In$_{2}$Ga$_{2}$N$_{3}$As (space group P3m1, No. 156), uniaxially strained by -1.6% along [0001]; PET-OMAD-S (machine-learned potential); volume 15.9 Å³/atom
CaH$_{2}$S$_{2}$ (space group P$\bar{3}$m1, No. 164); r2SCAN+D3(BJ); volume 18.9 Å³/atom
CaCoMnGe$_{2}$ (space group I$\bar{4}$m2, No. 119), biaxial ε$_{∥}$ = +0.5%, (001) plane; DFT (PBEsol); volume 16.3 Å³/atom
SrSc$_{2}$HfO$_{6}$ (space group R3, No. 146); hybrid DFT (HSE06); volume 12.9 Å³/atom
MnV$_{3}$O$_{8}$ (space group Cm, No. 8); r2SCAN+U; volume 11.5 Å³/atom
Ba$_{3}$GeSe$_{4}$ (space group Pmn2$_{1}$, No. 31); r2SCAN+rVV10; volume 34.2 Å³/atom
BaFePuO$_{6}$ (space group P$\bar{3}$1c, No. 163); r2SCAN+U; volume 16.0 Å³/atom
Ta$_{4}$NbW$_{5}$ (space group P4/mmm, No. 123); hybrid DFT (HSE06); volume 16.7 Å³/atom
NbMo$_{3}$ (space group Fm$\bar{3}$m, No. 225); DFT (r2SCAN); volume 16.1 Å³/atom
FeRe$_{2}$N$_{3}$ (space group P4/mmm, No. 123); DFT (r2SCAN); volume 10.6 Å³/atom
AlNb3 (space group Immm); DFT (r2SCAN); volume 17.6 Å³/atom
Tm$_{4}$Rh$_{7}$Ge$_{6}$ (space group Im$\bar{3}$m, No. 229); DFT (r2SCAN); volume 16.7 Å³/atom
ScCoB (space group Pnma); DFT (r2SCAN); volume 11.9 Å³/atom
C$_{12}$H$_{20}$CuN$_{12}$Na$_{2}$O$_{18}$ (space group P$\bar{1}$, No. 2); r2SCAN+rVV10; volume 9.1 Å³/atom
LaRhSi2 (space group Cmcm), +2% uniaxial strain along [010]; DFT (r2SCAN); volume 19.4 Å³/atom
BaCd$_{2}$AuZn (space group I4mm, No. 107); rev-vdW-DF2; volume 25.2 Å³/atom